Density: theory against experiment

PuB4 (P4/mbm): calculated: DFT-PBE 9.45 g/cm³; DFT-r2SCAN 9.33 g/cm³ | lab: 9.36 g/cm³ (tetragonal); 9.27 g/cm³ (tetragonal, theoretical density from lattice)
AuCN (P6mm): calculated: DFT-r2SCAN 7.1 g/cm³; HSE06+D3 6.681 g/cm³; r2SCAN+D4 7.42 g/cm³ | lab: 7.14 g/cm³ (293 K); 7.2 g/cm³ (hexagonal, 298 K)
hexagonal BaVS3: calculated: DFT-r2SCAN 4.21 g/cm³; DFT-PBE 4.226 g/cm³ | lab: 4.28 g/cm³ (hexagonal, X-ray diffraction)
AuCu3-type UPb3 (Pm-3m): calculated: DFT-PBEsol 13.42 g/cm³ | lab: 12.93 g/cm³ (L12, X-ray density, X-ray powder diffraction); 12.98 g/cm³ (AuCu3 type, calculated from X-ray lattice constant)